W₂Zn₂SrBa₃O₁₂ in R3m, No. 160, vanadium substitutional on Zn, 3a site at (0, 0, 0.12) | r2SCAN with HSE06 band edges (remark: further charges may be stable) | (3+/2+) defect level above the top of the valence band: 2.71 eV | (3+/2+) defect level below the bottom of the conduction band: 1.78 eV | (2+/+) defect level above the top of the valence band: 2.95 eV | (2+/+) defect level below the bottom of the conduction band: 1.54 eV | (+/0) defect level above the top of the valence band: 3.27 eV | donor ionization energy (+/0): 1.22 eV